Task: estimate the HSE06 result for HgCaBaP₂ (space group P1, No. 1) (P1 order with 50% unlike pairs) (remark: doubtful: it includes the strain energy of another functional's geometry).
Answer: relative energy vs. Cmc21 ordering 91.75 meV atom⁻¹